r2SCAN+U predicts that URb$_2$Br$_6$ [Fm$\bar{3}$m] has an energy of formation of -1.8 eV/atom.
r2SCAN predicts that In$_6$Pd$_4$Ca [P$\bar{6}$m2] has an interband ε2 (3 eV) of 8.0 and an interband ε2 (5 eV) of 5.0.
r2SCAN+rVV10 predicts that the tetragonal HfSiS(001)/cubic HfO$_2$(110) interface has a shortest distance across of 2.72 Å and an interface dipole of 0.12 eV.
r2SCAN gives ZrNi2Ge2 [I4/mmm] an energy of formation of -0.6 eV/atom.